Formula & Space group & Case & Method & Result \\
\hline
intermetallic BaNi$_2$Ga$_5$ & Immm, No. 71 & - & PBEsol+DMFT at 600 K with a fixed double counting, paramagnetic & paramagnet's gap by DMFT 0.0 eV; mass enhancement by DMFT 1.09; electronic heat capacity coefficient γ by DMFT, per formula unit 6.3 mJ/(mol K²); largest instantaneous local moment along one axis by DMFT 0.97 μB; paramagnet's largest lasting local moment along one axis by DMFT 0.04 μB \\
vanadium manganese boride V$_3$MnB$_8$ & P6/mmm, No. 191 & double counting: fixed, bands: r2scan, kelvin: 600 & r2SCAN+DMFT at 600 K with a fixed double counting, paramagnetic & paramagnet's gap by DMFT 0.0 eV; lasting local moment by DMFT 1.06 μB; instantaneous local moment by DMFT 2.17 μB \\
cobalt palladium silicide CoPd$_5$Si$_3$ & Amm2, No. 38 & double counting: fixed, bands: pbesol, kelvin: 600 & PBEsol+DMFT at 600 K with a fixed double counting, paramagnetic & paramagnet's gap by DMFT 0.0 eV; mass enhancement by DMFT 2.39; electronic heat capacity coefficient γ by DMFT, per formula unit 40.6 mJ/(mol K²); paramagnet's largest lasting local moment along one axis by DMFT 0.90 μB; largest instantaneous local moment along one axis by DMFT 1.58 μB \\
molybdenum cobalt boride Mo$_2$CoB$_2$ & P4/mbm, No. 127 & double counting: fixed, bands: r2scan, kelvin: 600 & r2SCAN+DMFT at 600 K with a fixed double counting, paramagnetic & paramagnet's gap by DMFT 0.0 eV; mass enhancement by DMFT 1.31; electronic heat capacity coefficient γ by DMFT, per formula unit 10.8 mJ/(mol K²); paramagnet's largest lasting local moment along one axis by DMFT 0.28 μB; largest instantaneous local moment along one axis by DMFT 1.72 μB \\
NbMoMnB2 & P4/mbm & j: 0.71, double counting: fixed, kelvin: 600 & PBEsol+DMFT at 600 K with J = 0.71 eV and a fixed double counting, paramagnetic & paramagnet's gap by DMFT 0.0 eV; paramagnet's largest lasting local moment along one axis by DMFT 1.50 μB; largest instantaneous local moment along one axis by DMFT 2.38 μB \\
intermetallic Ti$_6$PtAu & Pm$\bar{3}$, No. 200 & - & r2SCAN+DMFT at 600 K with a fixed double counting, paramagnetic & paramagnet's gap by DMFT 0.0 eV; mass enhancement by DMFT 1.20; instantaneous local moment by DMFT 1.62 μB \\
intermetallic Ti$_2$Ni$_3$Be & P6$_3$/mmc, No. 194 & - & PBEsol+DMFT at 600 K with a fixed double counting, paramagnetic & paramagnet's gap by DMFT 0.0 eV; mass enhancement by DMFT 1.29; electronic heat capacity coefficient γ by DMFT, per formula unit 28.0 mJ/(mol K²); instantaneous local moment by DMFT 1.672 μB; lasting local moment by DMFT 0.33 μB \\
cobalt tin boride Co$_{21}$Sn$_2$B$_6$ & Fm$\bar{3}$m, No. 225 & double counting: fixed, bands: r2scan, kelvin: 300 & r2SCAN+DMFT at 300 K with a fixed double counting, paramagnetic & paramagnet's gap by DMFT 0.0 eV; paramagnet's largest lasting local moment along one axis by DMFT 0.28 μB; largest instantaneous local moment along one axis by DMFT 1.56 μB \\
tungsten iron carbide W$_2$Fe$_6$C & Pmmm, No. 47 & double counting: fixed, kelvin: 600 & r2SCAN+DMFT at 600 K with a fixed double counting, paramagnetic & paramagnet's gap by DMFT 0.0 eV; paramagnet's largest lasting local moment along one axis by DMFT 1.99 μB; largest instantaneous local moment along one axis by DMFT 2.46 μB \\
Mn2VGa & P4/mmm & - & PBEsol+DMFT at 600 K with a fixed double counting, paramagnetic & paramagnet's gap by DMFT 0.0 eV; mass enhancement by DMFT 3.50; electronic heat capacity coefficient γ by DMFT, per formula unit 67.7 mJ/(mol K²); largest instantaneous local moment along one axis by DMFT 2.58 μB; paramagnet's largest lasting local moment along one axis by DMFT 1.69 μB \\